SrMgSi₂N₄ (P6̄2c)
functional: DFT (r2SCAN)
total spin moment per formula unit: 0.00 μB

TeSeO₄ (Pbam)
functional: HSE06+D3
total magnetic moment: 0.00 μB per formula unit

NpAsS (P4/nmm)
functional: DFT (r2SCAN)
remark: another spin order may be lower
magnetic moment: 3.82 μB per formula unit

copper(I) tetrathiophosphate (Pmn2₁)
functional: r2SCAN+rVV10
magnetic moment: 0.00 μB/formula unit